Task: estimate the r2SCAN meta-GGA result for Hf2CrPt9 in P4/mmm (remark: metallic, and in good metals electrons carry most of the heat).
Answer: Pugh's ductility index (B/G) 2.36, longitudinal sound velocity vL 4.46 km s⁻¹, shear wave velocity 2.32 km s⁻¹, average elastic wave velocity vm 2.60 km s⁻¹, Debye temperature (ΘD) 309 K and lower limit of lattice thermal conductivity 0.81 W m⁻¹ K⁻¹

Q: What does r2SCAN+rVV10 give for Sn(BF₄)F in Cc, No. 9?
A: The Pugh's ductility index (B/G) is 2.02, the longitudinal sound velocity vL is 3.00 km s⁻¹, the shear wave velocity is 1.64 km s⁻¹, the average elastic wave velocity vm is 1.83 km s⁻¹, the Debye temperature (ΘD) is 226 K and the lower limit of lattice thermal conductivity is 0.60 W m⁻¹ K⁻¹.

Task: estimate the r2SCAN meta-GGA result for Ti3Nb2B6 in Cmmm (remark: metallic, and in good metals electrons carry most of the heat).
Answer: Pugh's ductility index (B/G) 1.16, longitudinal sound velocity vL 9.61 km s⁻¹, shear wave velocity 6.08 km s⁻¹, average elastic wave velocity vm 6.69 km s⁻¹, Debye temperature (ΘD) 915 K and lower limit of lattice thermal conductivity 2.6 W m⁻¹ K⁻¹

Q: What does r2SCAN meta-GGA give for MgCr₄Se₈ in F4̄3m, No. 216 (remark: metallic, and in good metals electrons carry most of the heat)?
A: The Pugh's ductility index (B/G) is 2.60, the longitudinal sound velocity vL is 3.93 km s⁻¹, the shear wave velocity is 1.98 km s⁻¹, the average elastic wave velocity vm is 2.22 km s⁻¹, the Debye temperature (ΘD) is 236 K and the lower limit of lattice thermal conductivity is 0.56 W m⁻¹ K⁻¹.